Within r2SCAN meta-GGA, monoclinic yttrium oxytungstate (P2/c) (at T = 600 K) is found to have an a-axis lattice thermal conductivity of 2.6 W m-1 K-1, a κ_L along b of 3.1 W m-1 K-1 and a lattice part of the thermal conductivity along c of 2.5 W m-1 K-1.
tetragonal O₆TaTiV (P4₂nm) was studied in r2SCAN+U, where its √⟨u²⟩ per Cartesian component for Ti at 0 K equals 0.042 Å, its √⟨u²⟩ per Cartesian component for Ta at 0 K equals 0.030 Å, its √⟨u²⟩ per Cartesian component for V at 0 K equals 0.037 Å and its √⟨u²⟩ per Cartesian component for O at 0 K equals 0.055 Å.
orthorhombic FrGdSe₃Zn (Cmcm) was studied in r2SCAN+rVV10, where its electric field gradient (EFG) V_zz at zinc nuclei equals -3.94 ×10²¹ V/m², its EFG asymmetry parameter η at the Zn site equals 0.14, its magnitude of C_Q(Zn) equals 11.6 MHz and its highest NQR transition frequency for Zn equals 3.48 MHz.
Within r2SCAN meta-GGA, orthorhombic La₂PdPtZn₄ (Amm2) is found to have a bulk modulus B of 78 GPa.